tetragonal Pt2P [No. 123] | DFT (PBEsol) | volume per atom: 15.7 Å3/atom
triclinic VO2F [No. 1] | r²SCAN shifted to the HSE06 gap | n (λ = 589 nm, E at 30° to b): 2.20 | real part of the refractive index at 589 nm with the electric field 16° off the a axis: 2.27 | n(589 nm) at 25° from c: 2.56
orthorhombic In2Ga2As3Sb [No. 42] | MACE-MPA-0 (machine-learned potential) | volume per atom: 28.2 Å3/atom
monoclinic V2RbCs3Br9 [No. 12] | r²SCAN+U+rVV10 | separation of the two highest valence bands in the VBM spin channel: 0.46 eV
a-Al–Ge–Si–B–O (26.4 at.% Al, 5.4 at.% Ge, 3.4 at.% Si, 3.1 at.% B and 61.8 at.% O) | r²SCAN+rVV10 (remark: a learned potential made the glass; this method failed its lab check; its conductivities tend to be low) | vibrational thermal conductivity at 100 K in the Allen–Feldman model: 0.478 W/m-K | vibrational thermal conductivity at 150 K in the Allen–Feldman model: 0.724 W/m-K | vibrational thermal conductivity at 200 K in the Allen–Feldman model: 0.911 W/m-K | vibrational thermal conductivity at 250 K in the Allen–Feldman model: 1.05 W/m-K | vibrational thermal conductivity at 400 K in the Allen–Feldman model: 1.28 W/m-K | vibrational thermal conductivity at 500 K in the Allen–Feldman model: 1.35 W/m-K
MnInF4 [P-1] | r²SCAN+U | hydrostatic pressure coefficient of the energy gap: 30.4 meV/GPa | theoretical derivative of the band gap with respect to ln V: -2.68 eV | logarithmic derivative of the magnetic moment with respect to volume: 0.01 | B: 88.1 GPa
cubic Al8Ir4V3 [No. 221] | r2SCAN meta-GGA | N_3d(EF) of V in states/(eV·V atom): 1.29 | N_5d(EF) of Ir in states/(eV·Ir atom): 0.45 | N_3p(EF) of Al in states/(eV·Al atom): 0.20
monoclinic Ba4SiGeS4Se4 [No. 6], ε_[010] = +0.75%, uniaxial | r²SCAN+D3(BJ)-ATM | theoretical min. direct gap: 2.607 eV